{"compound": "B1 silver chloride", "method": "PBEsol", "unit cell volume (8 atoms) [Å³]": 161.4}
{"compound": "CaIn2Si2", "space_group": "P4mm", "method": "PET-OMat-S (machine-learned potential)", "cell volume [Å³]": 142.5, "number of atoms in the cell": 5}
{"compound": "LaKO2", "space_group": "R-3m, rhombohedral", "method": "r2SCAN", "unit cell volume (hexagonal axes, 12 atoms) [Å³]": 223.2}
{"compound": "AlGaIn4As6", "space_group": "P3m1, trigonal", "method": "PBEsol", "conventional cell volume (Z = 1) [Å³]": 316.1}
{"compound": "Co3FeGe", "space_group": "R-3m, rhombohedral", "method": "r2SCAN", "volume of the conventional unit cell (hexagonal axes, 30 atoms) [Å³]": 341.4}
{"compound": "Al3InP2As2", "space_group": "Cmm2, orthorhombic", "method": "PBEsol", "unit cell volume (16 atoms) [Å³]": 364.9}
{"compound": "BiInCs", "space_group": "P4/nmm, tetragonal", "method": "r2SCAN+rVV10", "volume of the conventional unit cell [Å³]": 251.2, "number of atoms in the cell": 6}
{"compound": "Ga9Au2Y3", "space_group": "Immm, orthorhombic", "method": "r2SCAN", "cell volume V [Å³]": 526.4, "number of formula units Z": 2, "volume per atom [Å³]": 18.80}
{"compound": "CoGeOS", "space_group": "P4/nmm, tetragonal", "method": "rev-vdW-DF2", "volume of the unit cell (Z = 2) [Å³]": 136.2}
{"compound": "In2CoSe4", "space_group": "I-4, tetragonal", "method": "r2SCAN+rVV10", "volume of the unit cell (14 atoms) [Å³]": 370.6, "volume per atom [Å³]": 26.47}
{"compound": "TiGeO4", "space_group": "P-421m, tetragonal", "method": "rigid-ion Morse (force field)", "unit cell volume [Å³]": 119.1, "number of atoms in the cell": 12}
{"compound": "diamond-cubic germanium", "method": "LDA", "unit cell volume (8 atoms) [Å³]": 178.6, "volume per atom [Å³]": 22.33}
{"compound": "Te3SeO8", "space_group": "P-1, triclinic", "method": "r2SCAN+rVV10", "volume of the unit cell [Å³]": 349.7, "number of formula units Z": 2}
{"compound": "ZnCdS2", "space_group": "P3m1, trigonal", "method": "Stillinger-Weber (force field)", "conventional cell volume [Å³]": 265.7, "number of formula units Z": 3, "volume per atom [Å³]": 22.14}
{"compound": "In3AlO4", "space_group": "Amm2, orthorhombic", "method": "r2SCAN", "unit-cell volume [Å³]": 268.7, "number of formula units Z": 2}
{"compound": "CdHo2S4", "space_group": "Fd-3m, cubic", "method": "r2SCAN", "cell volume V [Å³]": 1403, "number of formula units Z": 8, "volume per atom [Å³]": 25.05}